Calculated properties

1. TiMo3SSe7 (space group Pm): rev-vdW-DF2 cell volume V 244.5 Å³, number of formula units Z 1
2. CuGaHg2STe3 (space group Cm, monoclinic): optPBE-vdW cell volume V (Z = 2) 484.2 Å³
3. CoMo2NiSi8 (space group P2/m, monoclinic): PET-OMat-S (machine-learned potential) unit cell volume 173.1 Å³, number of atoms in the cell 12
4. In2GaNSb2 (space group Imm2): PET-OMat-S (machine-learned potential) (remark: doubtful: it relaxed to a cell whose proportions differ from the given one's by over 8%) unit cell volume (12 atoms) 302.2 Å³
5. bcc Mo: PBEsol unit cell volume 30.71 Å³, number of atoms in the cell 2
6. face-centered cubic Ag: PBEsol conventional cell volume (4 atoms) 66.58 Å³
7. GeO7Sc2Si (space group Cm, monoclinic): rigid-ion Morse (force field) unit cell volume (Z = 2) 266.9 Å³
8. V3Al2C (space group P4132): r2SCAN volume of the unit cell (Z = 4) 292.6 Å³
9. colquiriite AlCaF6Li: HSE06 conventional cell volume (18 atoms) 211.1 Å³, volume per atom 11.73 Å³
10. Al3Ir (space group P4_2/mnm, tetragonal): MACE-MPA-0 (machine-learned potential) volume of the unit cell (Z = 4) 279.3 Å³
11. Au8GeSb4SiSn2 (space group C2/m, monoclinic): PET-OMAD-S (machine-learned potential) (remark: doubtful: it relaxed to a cell whose proportions differ from the given one's by over 8%) unit cell volume 682.5 Å³, number of formula units Z 2
12. As2OSe2 (space group C2/m): SevenNet-0+D3(BJ) (machine-learned potential) unit cell volume (Z = 4) 417.8 Å³
13. BaGaO6SrTa (space group F-43m, cubic): r2SCAN conventional cell volume 508.4 Å³, number of atoms in the cell 40
14. Li5Mg3 (space group Cmmm, orthorhombic): LAK cell volume (Z = 2) 323.6 Å³
15. Co3Y (space group R-3m, rhombohedral): r2SCAN cell volume (hexagonal axes) 528.8 Å³, number of formula units Z 9
16. Na4MgZnSi2O8 (space group P1): PBE unit-cell volume 209.2 Å³, number of atoms in the cell 16, volume per atom 13.07 Å³